{"compound": "perovskite CsCdF3", "method": "DFT (PBEsol)", "unit-cell volume (5 atoms) [Å³]": 88.55}
{"compound": "HfTi2N2", "space_group": "Immm", "method": "r2SCAN meta-GGA", "volume of the conventional unit cell [Å³]": 123.0, "number of atoms in the cell": 10, "volume per atom [Å³]": 12.30}
{"compound": "CsBrCl2", "space_group": "P6_3/mmc", "method": "r2SCAN meta-GGA", "unit-cell volume (8 atoms) [Å³]": 410.4, "volume per atom [Å³]": 51.30}
{"compound": "Ba5(BO3)3F", "space_group": "Pnma", "method": "r2SCAN meta-GGA", "volume of the unit cell [Å³]": 1167, "number of atoms in the cell": 72}
{"compound": "GeNb2O5", "space_group": "Pmmm", "method": "r2SCAN meta-GGA", "cell volume [Å³]": 99.84, "number of atoms in the cell": 8}
{"compound": "C6H12N2S2", "space_group": "P2_1/c", "method": "r2SCAN+rVV10", "cell volume V [Å³]": 390.7, "number of formula units Z": 2}
{"compound": "K3Tl2Br5", "space_group": "C2/m", "method": "r2SCAN+rVV10", "unit-cell volume [Å³]": 712.4, "number of atoms in the cell": 20, "volume per atom [Å³]": 35.62}
{"compound": "LiTlFe4O8", "space_group": "F-43m", "method": "r2SCAN+U", "unit cell volume (Z = 4) [Å³]": 641.8}
{"compound": "ordered Sn0.4Ge0.6Se0.4Te0.6", "space_group": "Cm", "method": "DFT (PBEsol)", "unit cell volume (20 atoms) [Å³]": 532.5, "volume per atom [Å³]": 26.62}
{"compound": "ZrCl4", "space_group": "P2/c", "method": "PET-MAD-S 1.6+D3(BJ) (machine-learned potential)", "unit cell volume [Å³]": 273.8, "number of formula units Z": 2, "volume per atom [Å³]": 27.38}
{"compound": "ordered CsIn0.5Ga0.5Se2", "space_group": "C2", "method": "SCAN+rVV10", "cell volume V (16 atoms) [Å³]": 562.6}
{"compound": "Ca2NbMoO6", "space_group": "P2_1/c", "method": "r2SCAN meta-GGA", "cell volume [Å³]": 242.6, "number of formula units Z": 2}
{"compound": "YbPt2B", "space_group": "P6222", "method": "PET-OMat-S (machine-learned potential)", "unit-cell volume [Å³]": 193.3, "number of atoms in the cell": 12}
{"compound": "CdPdSn2O7", "space_group": "Cmcm", "method": "r2SCAN+rVV10", "unit cell volume (44 atoms) [Å³]": 503.4}
{"compound": "Rb2LiMnH6", "space_group": "P-3m1", "method": "HSE06 hybrid DFT", "conventional cell volume [Å³]": 148.8, "number of atoms in the cell": 10, "volume per atom [Å³]": 14.88}
{"compound": "SnGeO4", "space_group": "I41md", "method": "rigid-ion Morse (force field)", "unit-cell volume (24 atoms) [Å³]": 256.5}
{"compound": "Li3LuBi2", "space_group": "P-3m1", "method": "SevenNet-0 (machine-learned potential)", "unit cell volume (Z = 1) [Å³]": 134.3}
{"compound": "Cu2ZrGa", "space_group": "Fm-3m", "method": "r2SCAN meta-GGA", "volume of the conventional unit cell (Z = 4) [Å³]": 236.0}
{"compound": "Tl2Sb2O(PO4)2", "space_group": "P2_1", "method": "r2SCAN meta-GGA", "cell volume (30 atoms) [Å³]": 534.6}
{"compound": "Ca3WO6", "space_group": "P21/c", "method": "r2SCAN meta-GGA", "volume of the unit cell (20 atoms) [Å³]": 256.4, "volume per atom [Å³]": 12.82}
{"compound": "Cs2AgAuS2", "space_group": "P-6m2", "method": "HSE12", "conventional cell volume [Å³]": 176.4, "number of atoms in the cell": 6}
{"compound": "VPt7", "space_group": "Fm-3m", "method": "CHGNet 0.3.0 (machine-learned potential)", "unit cell volume [Å³]": 489.6, "number of atoms in the cell": 32}
{"compound": "C15 ZrV2", "space_group": "Fd-3m", "method": "DFT (PBE)", "unit-cell volume (Z = 8) [Å³]": 397.5, "volume per atom [Å³]": 16.56}
{"compound": "PbTiO3", "space_group": "R3m", "method": "PET-OMat-S (machine-learned potential)", "cell volume V (hexagonal axes) [Å³]": 194.3, "number of atoms in the cell": 15}
{"compound": "Zn4Ag4Bi3Sb", "space_group": "I4mm", "method": "PET-OMAD-S (machine-learned potential)", "conventional cell volume [Å³]": 491.9, "number of atoms in the cell": 24}
{"compound": "L12 ScAl3", "method": "HSE06 hybrid DFT", "conventional cell volume [Å³]": 68.52, "number of atoms in the cell": 4}
{"compound": "Na2Mn(SO4)2", "space_group": "C2/c", "method": "r2SCAN+U+rVV10", "unit cell volume (Z = 4) [Å³]": 618.8, "volume per atom [Å³]": 11.90}
{"compound": "Y5NiSe4", "space_group": "I4/m", "method": "r2SCAN meta-GGA", "cell volume V (Z = 2) [Å³]": 477.1}
{"compound": "Cu2TeBr6", "space_group": "R-3", "method": "DFT-LDA", "unit cell volume (hexagonal axes, Z = 3) [Å³]": 714.1}
{"compound": "α-AgGaO2", "space_group": "R-3m", "method": "HSE06 hybrid DFT", "volume of the unit cell (hexagonal axes, 12 atoms) [Å³]": 145.0}
{"compound": "SrAuSeF", "space_group": "P4/nmm", "method": "DFT-LDA", "cell volume [Å³]": 148.3, "number of formula units Z": 2, "volume per atom [Å³]": 18.54}
{"compound": "YAlSi", "space_group": "I4_1md", "method": "r2SCAN meta-GGA", "unit cell volume [Å³]": 243.5, "number of atoms in the cell": 12, "volume per atom [Å³]": 20.29}